Crystal  Symmetry  Functional  Remark  Result
Sc6IrSb2  P-62m  r²SCAN  -  imaginary part of the interband dielectric function at 3 eV 13; imaginary part of the interband dielectric function at 5 eV 8.4
ordered Mg$_{0.5}$Cd$_{0.5}$O  R$\bar{3}$m, no. 166  r²SCAN shifted to the HSE06 gap  -  index of refraction at 589 nm for light polarized perpendicular to the c-axis 2.01; refractive index for 589 nm light polarised parallel to the c-axis 2.09
zirconium/gallium antimonide (100) contact  -  r²SCAN with HSE06 band edges  this method failed a lab check: a barrier's change between two contacts on one III–V crystal; this method failed a lab check: a barrier's change between two nitrides or other such compounds on Si or Ge  n-SBH 0.32 eV; p-SBH 0.22 eV
AuAl  P21/m  PBEsol  -  shear modulus G 40 GPa; elastic modulus 107 GPa
interface of lead hafnate with bismuth indate grown on PrScO$_{3}$(001)  -  a dielectric-dependent hybrid with spin–orbit coupling  this method failed a lab check: barrier for electrons  conduction band offset ΔE$_{c}$ (positive if lower in PbHfO$_{3}$) 0.048 eV
Ca$_{2}$Zr$_{3}$O$_{8}$  C2/m, no. 12  r²SCAN  doubtful  directionally averaged hole effective mass (harmonic mean) 2.018 m₀
indium arsenide (110) grown on SiGe(110)  -  r²SCAN+rVV10  -  work of separation W$_{sep}$ 1.45 J/m²; shortest nearest-neighbor distance across the interface 2.39 Å; interfacial dipole -0.572 eV
NH$_{4}$InI$_{4}$  I4$_{1}$/a, no. 88  r²SCAN+rVV10  -  ΔE$_{hull}$ 1 meV/atom; crystal binding energy relative to isolated atoms 2.80 eV/atom; D$_{calc}$ 4.02 g cm⁻³; SOC-corrected formation energy -0.538 eV/atom